Within DFT-r2SCAN, LaSnSi (Cmcm) is found to have a second-order elastic constant C<sub>44</sub> of 19.9 GPa, a second-order elastic constant C<sub>55</sub> of 55.4 GPa and a second-order elastic constant C<sub>66</sub> of 53.1 GPa.
ScTa<sub>5</sub>Ru<sub>6</sub> intermetallic (#65) was studied in DFT-r2SCAN, where its calculated band gap in the presence of spin-orbit coupling equals 0.00 eV.
Within DFT-r2SCAN, Fe<sub>5</sub>Cu intermetallic (#65) is found to have a CIE L* of 78, a CIELAB a* of 1, a yellowness (b*) of 4 and a CIELAB chroma C* of 4.
Within HSE06 + spin-orbit coupling, Ge<sub>3</sub>Si<sub>13</sub> (#1) is found to have a Seebeck coefficient α (undoped, direction of maximum σ, T = 600 K) of -106 μV/K, a Seebeck coefficient α (undoped, direction of maximum σ, T = 900 K) of -42 μV/K, an intrinsic Seebeck coefficient along the second most conductive axis at 600 K of -147 μV/K, an intrinsic Seebeck coefficient along the second most conductive axis at 900 K of -67 μV/K, a zero-doping Seebeck coefficient at 600 K in the third most conductive principal direction of -124 μV/K and a zero-doping Seebeck coefficient at 900 K in the third most conductive principal direction of -9 μV/K.